* Zn5HgS6 (P1): DFT-LDA CBM effective mass 0.13 m_e
* BaYMnSe4 (No. 2): r2SCAN meta-GGA T_N 109 K, magnetic transition temperature (MFA) 242 K, Weiss temperature θ_W -285 K